| Formula | Space group | Method | Result |
|---|---|---|---|
| ZrRhPdAu intermetallic | Pmmm, orthorhombic | HSE06 hybrid DFT | conventional cell volume 64.63 Å³; number of atoms in the cell 4 |
| cadmium metastannate | R-3c, rhombohedral | r2SCAN meta-GGA | unit-cell volume (hexagonal axes) 371.8 Å³; number of atoms in the cell 30 |
| β-silver molybdate | - | r2SCANh | volume of the unit cell 804.2 Å³; number of formula units Z 8 |
| Cd3Mg3S2Se4 | P3m1, trigonal | PET-OMat-S (machine-learned potential) | cell volume (Z = 1) 325.4 Å³ |